First-principles data

| Crystal | Space group | Theory | Result |
|---|---|---|---|
| RhTa | P4/mmm | r2SCAN | unit-cell volume (Z = 1) 31.34 Å³ |
| GeN$_{4}$Si$_{2}$ | P2$_{1}$/m | PET-OMat-S (machine-learned potential) | unit-cell volume (14 atoms) 158.0 Å³ |
| Hf8BN7 | Fm-3m | r2SCAN | unit-cell volume 759.7 Å³; number of atoms in the cell 64; volume per atom 11.87 Å³ |
| BiMn$_{2}$Na$_{3}$O$_{6}$ | Fddd | PBE+U | unit-cell volume (96 atoms) 1213 Å³; volume per atom 12.64 Å³ |
| Cd$_{5}$Nb$_{4}$Ta | Amm2 | r2SCAN | unit-cell volume (20 atoms) 390.2 Å³ |
| potassium hexafluoroniobate | P4$_{2}$/mcm | PBE | unit-cell volume 286.2 Å³; number of formula units Z 2 |
| AsRbTe$_{2}$ | R$\bar{3}$m | r2SCAN | unit-cell volume (hexagonal axes, 12 atoms) 407.5 Å³ |
| CTaTi$_{3}$ | C2/m | r2SCAN | unit-cell volume (Z = 4) 302.6 Å³ |
| Bi2CeCu3 | P-3m1, trigonal | HSE06 | unit-cell volume 129.9 Å³; number of atoms in the cell 6 |
| BF$_{5}$K$_{2}$ | P$\bar{4}$2$_{1}$m | r2SCAN | unit-cell volume 284.0 Å³; number of formula units Z 2 |
| body-centered cubic niobium | - | r2SCAN | unit-cell volume 36.09 Å³; number of atoms in the cell 2 |
| vanadium aluminum carbide | R$\bar{3}$m | PET-OMat-S (machine-learned potential) | unit-cell volume (hexagonal axes, 12 atoms) 147.0 Å³; volume per atom 12.25 Å³ |
| Br$_{8}$CrNa$_{5}$ | Cmmm | r2SCAN+rVV10 | unit-cell volume 778.4 Å³; number of atoms in the cell 28; volume per atom 27.80 Å³ |
| As$_{3}$GeLiSi | Cc | HISS+SOC | unit-cell volume 523.8 Å³; number of formula units Z 4 |
| Bi$_{2}$Sr | C2/m | r2SCAN+rVV10 | unit-cell volume (12 atoms) 443.0 Å³ |
| YGaGe2 | P4/mmm | PBEsol | unit-cell volume 76.18 Å³; number of formula units Z 1 |